Computed values

We ran r2SCAN on GdRhZn in Pnma and found that its energy above the convex hull is 0.0 meV atom⁻¹, its cohesion energy is 4.36 eV/atom, its N(EF) is 0.47 per eV per atom, its band value of the electronic specific heat coefficient is 3.30 mJ/(mol K²) and its volumetric mass density is 9.51 g/cm^3.
When CoZn in P4/mmm is calculated with PBEsol+DMFT, the Sommerfeld coefficient γ is 19.842 mJ/(mol K²).
When Mg3Rh2 in P4/mbm is calculated with r2SCAN, the energy above the convex hull is 52 meV atom⁻¹, the cohesion energy is 3.60 eV/atom, the N(EF) is 0.21 per eV per atom, the band value of the electronic specific heat coefficient is 2.45 mJ/(mol K²) and the volumetric mass density is 5.54 g/cm^3.
When Mg2CoAg in P4/mmm is calculated with PET-OMAD-S (machine-learned potential), the lowest q = 0 optical phonon frequency ν_opt (minus sign if imaginary) is 118.2 1/cm, the isotropically averaged linear thermal expansion coefficient (TEC) at 300 K is 19.19 10⁻⁶/K, the thermodynamic Grüneisen parameter γth at 300 K is 1.855, the molar heat capacity at constant pressure and 300 K is 95.04 J/(mol K) and the entropy at 298.15 K is 126.84 J/(mol K).
We ran r2SCAN on HfMn4Ge6 in Fmm2 and found that its energy above the convex hull is 260 meV atom⁻¹, its cohesion energy is 3.86 eV/atom, its N(EF) is 0.56 per eV per atom, its band value of the electronic specific heat coefficient is 14.6 mJ/(mol K²), its volumetric mass density is 7.94 g/cm^3 and its SOC-corrected formation energy is 0.004 eV/atom.
When V3Ru in Fm-3m is calculated with PBEsol+DMFT, the Sommerfeld coefficient γ is 6.172 mJ/(mol K²).
When MgPd4Sn in C2/m is calculated with r2SCAN, the energy above the convex hull is 93 meV atom⁻¹, the cohesion energy is 4.08 eV/atom, the N(EF) is 0.37 per eV per atom, the band value of the electronic specific heat coefficient is 5.22 mJ/(mol K²), the volumetric mass density is 9.83 g/cm^3 and the SOC-corrected formation energy is -0.517 eV/atom.
We ran r2SCAN on Zr5Ga3 in P63/mcm and found that its energy above the convex hull is 4 meV atom⁻¹, its cohesion energy is 5.20 eV/atom, its N(EF) is 0.63 per eV per atom, its band value of the electronic specific heat coefficient is 11.92 mJ/(mol K²) and its volumetric mass density is 6.76 g/cm^3.
We ran r2SCAN on BaPd3Bi2 in C2/m and found that its energy above the convex hull is 24 meV atom⁻¹, its cohesion energy is 3.72 eV/atom, its N(EF) is 0.49 per eV per atom, its band value of the electronic specific heat coefficient is 6.90 mJ/(mol K²), its volumetric mass density is 9.99 g/cm^3 and its SOC-corrected formation energy is -0.535 eV/atom.
We ran r2SCAN on AuHf4S8 in F-43m and found that its energy above the convex hull is 98 meV atom⁻¹, its cohesion energy is 5.61 eV/atom, its N(EF) is 0.28 per eV per atom, its band value of the electronic specific heat coefficient is 8.5 mJ/(mol K²), its volumetric mass density is 6.70 g/cm^3 and its SOC-corrected formation energy is -1.562 eV/atom.
We ran r2SCAN on ScZrFeCo in P4mm and found that its energy above the convex hull is 104 meV atom⁻¹, its cohesion energy is 4.93 eV/atom, its N(EF) is 0.41 per eV per atom, its band value of the electronic specific heat coefficient is 3.84 mJ/(mol K²) and its volumetric mass density is 6.53 g/cm^3.
When MgZn4S5 in P3m1 is calculated with r2SCAN, the Cv (T = 50 K) is 56 J/(mol K), the Cv (T = 100 K) is 124 J/(mol K), the Cv (T = 200 K) is 198 J/(mol K), the Cv (T = 298 K) is 224 J/(mol K), the Cv (T = 600 K) is 243 J/(mol K) and the Cv (T = 1000 K) is 247 J/(mol K).